Computed values

Within PBEsol+DMFT, Fe3AlGe2 in P6/mmm is found to have a Sommerfeld coefficient γ of 96.54 mJ/(mol K²).

Within DFT (r2SCAN), Ir4CuB3 in Pmmm is found to have an energy above the hull (EAH) of 8 meV/atom, an E_coh of 6.59 eV per atom, an electronic DOS g(E_F) of 0.31 per eV per atom, a bare electronic specific heat coefficient γ of 5.92 mJ/(mol K²), a density ρ of 15.92 g cm⁻³ and a DFT+SOC formation energy of -0.203 eV per atom.

Ti3Ir2Pt in P4/mmm ((001) plane strained biaxially by -1.2%) was studied in PBEsol+DMFT, where its Sommerfeld coefficient γ equals 17.148 mJ/(mol K²).

Within r2SCAN+rVV10, Ce2BiSbTe2 in P-4m2 is found to have an energy above the hull (EAH) of 0.0 meV/atom, an E_coh of 4.53 eV per atom, an electronic DOS g(E_F) of 0.49 per eV per atom, a bare electronic specific heat coefficient γ of 6.96 mJ/(mol K²), a density ρ of 7.77 g cm⁻³ and a DFT+SOC formation energy of -1.348 eV per atom.

beta-ZnP2 in P21/c was studied in DFT (r2SCAN), where its vibrational contribution to the entropy at 50 K equals 5.4 J/(mol K), its vibrational contribution to the entropy at 100 K equals 20.1 J/(mol K), its vibrational contribution to the entropy at 200 K equals 49.8 J/(mol K), its vibrational contribution to the entropy at 298 K equals 73.8 J/(mol K), its vibrational contribution to the entropy at 600 K equals 121.5 J/(mol K) and its vibrational contribution to the entropy at 1000 K equals 158.7 J/(mol K). Measurements on ZnP2 (phase not stated) find a standard entropy of 14.4 cal/(mol K) (298 K).

glassy GeO2-TiO2-Nb2O5-HfO2 (29.8 mol% TiO2, 13.3 mol% HfO2 and 10.5 mol% Nb2O5, balance GeO2) was studied in r2SCAN+rVV10 (remark: a learned potential made the glass), where its S_vib(300 K) equals 2.27 k_B per atom and its zero-point energy (ZPE) equals 75.5 meV/atom.

Sr2TbCu2GaO7 in Ima2 was studied in DFT (r2SCAN), where its heat capacity C_v at 50 K equals 52 J/(mol K), its heat capacity C_v at 100 K equals 131 J/(mol K), its heat capacity C_v at 200 K equals 225 J/(mol K), its heat capacity C_v at 298 K equals 266 J/(mol K), its heat capacity C_v at 600 K equals 307 J/(mol K) and its heat capacity C_v at 1000 K equals 317 J/(mol K).

Within PBEsol, harmonic, at constant volume, LiCoPd2 in P-6m2 is found to have a harmonic C_v(298 K) from PBEsol of 90.8 J/(mol K).

HfNb2MoO6 in R3 (lattice fixed to that of HfV2MoO6) was studied in PBEsol+DMFT, where its Sommerfeld coefficient γ equals 18.60 mJ/(mol K²).

LaMnOTe2 in C2/m was studied in DFT (r2SCAN), where its vibrational contribution to the entropy at 50 K equals 27.0 J/(mol K), its vibrational contribution to the entropy at 100 K equals 73.5 J/(mol K), its vibrational contribution to the entropy at 200 K equals 141.5 J/(mol K), its vibrational contribution to the entropy at 298 K equals 187.0 J/(mol K), its vibrational contribution to the entropy at 600 K equals 271.5 J/(mol K) and its vibrational contribution to the entropy at 1000 K equals 334.5 J/(mol K).

Within PBEsol+DMFT at 600 K with a fixed double counting, paramagnetic, AgMo6S8 in R-3 (double counting: fixed, kelvin: 600) is found to have a DMFT gap in the paramagnetic phase of 0.0 eV, a ratio of the DMFT effective mass to the band mass of 1.11, a linear specific-heat coefficient γ (DMFT, per f.u.) of 21.3 mJ/(mol K²), a maximum single-axis long-lived local moment of the paramagnetic phase from DMFT of 0.10 μB and a maximum root-mean-square z component of the instantaneous local moment in DMFT of 1.73 μB. In experiments on AgMo6S8 (Chevrel phase, R-3), the Sommerfeld coefficient is 41 mJ/(mol K²) (single crystal, normal state at 60 kOe, extrapolated to 0 K, thermal relaxation calorimetry). In experiments on AgMo6S8 (Chevrel, R-3), the band gap is 0 eV (a metal, no gap).

NiCuAs2 in P-3m1 was studied in PBEsol+DMFT, where its Sommerfeld coefficient γ equals 3.576 mJ/(mol K²).

Within DFT (r2SCAN), Sr5Pt2Ga5 in C2/m is found to have an energy above the hull (EAH) of 120 meV/atom, an E_coh of 3.47 eV per atom, an electronic DOS g(E_F) of 0.88 per eV per atom, a bare electronic specific heat coefficient γ of 24.8 mJ/(mol K²), a density ρ of 5.87 g cm⁻³ and a DFT+SOC formation energy of -0.589 eV per atom.

Within DFT (r2SCAN), ZrBe2 in P6/mmm is found to have an energy above the hull (EAH) of 23 meV/atom, an E_coh of 4.62 eV per atom, an electronic DOS g(E_F) of 0.56 per eV per atom, a bare electronic specific heat coefficient γ of 3.96 mJ/(mol K²) and a density ρ of 4.43 g cm⁻³. Experimentally, it has a density of 4.429 g/cm³ (X-ray density).

Ga2PtNiN in P4/mmm (at 10 GPa) was studied in PBEsol+DMFT, where its Sommerfeld coefficient γ equals 5.020 mJ/(mol K²).

Within DFT (r2SCAN), Co4Ni3 in Immm is found to have an energy above the hull (EAH) of 23 meV/atom, an E_coh of 4.70 eV per atom, an electronic DOS g(E_F) of 0.75 per eV per atom, a bare electronic specific heat coefficient γ of 12.32 mJ/(mol K²) and a density ρ of 9.18 g cm⁻³.

ZrNiSi3 in Cmmm was studied in DFT (r2SCAN), where its energy above the hull (EAH) equals 0.0 meV/atom, its E_coh equals 5.50 eV per atom, its electronic DOS g(E_F) equals 0.20 per eV per atom, its bare electronic specific heat coefficient γ equals 2.30 mJ/(mol K²) and its density ρ equals 5.20 g cm⁻³.

Within DFT (r2SCAN), Hf2Pt in I4/mmm is found to have an energy above the hull (EAH) of 44 meV/atom, an E_coh of 6.94 eV per atom, an electronic DOS g(E_F) of 0.47 per eV per atom, a bare electronic specific heat coefficient γ of 3.30 mJ/(mol K²), a density ρ of 15.89 g cm⁻³ and a DFT+SOC formation energy of -0.792 eV per atom.

Within r2SCAN+U, harmonic, WO2 in Pna21 is found to have an ω_upper/ω_lower of the lowest-lying phonon gap (r2SCAN+U, 1 if none) of 1.06, a vibrational zero-point energy at the r2SCAN+U level of 75.6 meV/atom and a vibrational contribution to the entropy at T = 298 K from r2SCAN with a Hubbard U correction of 48.6 J/(mol K). As measured, WO2 (P21/c) has a standard entropy of 50.54 J/(mol K) (298.15 K).

The (100) surface of TaNiP in Pnma (12.1 Å film) was studied in PBEsol+DMFT, where its Sommerfeld coefficient γ equals 5.286 mJ/(mol K²).

Within DFT (r2SCAN), SrLaIn6 in P4/mmm is found to have an energy above the hull (EAH) of 62 meV/atom, an E_coh of 3.00 eV per atom, an electronic DOS g(E_F) of 0.56 per eV per atom, a bare electronic specific heat coefficient γ of 10.56 mJ/(mol K²) and a density ρ of 6.91 g cm⁻³.

BaCo2Ge2 in I4/mmm was studied in DFT (r2SCAN), where its energy above the hull (EAH) equals 53 meV/atom, its E_coh equals 4.18 eV per atom, its electronic DOS g(E_F) equals 0.29 per eV per atom, its bare electronic specific heat coefficient γ equals 3.45 mJ/(mol K²) and its density ρ equals 6.59 g cm⁻³.

Pu2RuAg in P4/mmm was studied in DFT (r2SCAN), where its energy above the hull (EAH) equals 12 meV/atom, its E_coh equals 4.12 eV per atom, its electronic DOS g(E_F) equals 1.06 per eV per atom, its bare electronic specific heat coefficient γ equals 9.96 mJ/(mol K²), its density ρ equals 13 g cm⁻³ and its DFT+SOC formation energy equals -0.207 eV per atom.

FeNbS5 in P2_1/m was studied in r2SCAN+rVV10, where its vibrational contribution to the entropy at 50 K equals 13.3 J/(mol K), its vibrational contribution to the entropy at 100 K equals 49.0 J/(mol K), its vibrational contribution to the entropy at 200 K equals 124.6 J/(mol K), its vibrational contribution to the entropy at 298 K equals 182.7 J/(mol K), its vibrational contribution to the entropy at 600 K equals 296.8 J/(mol K) and its vibrational contribution to the entropy at 1000 K equals 384.3 J/(mol K).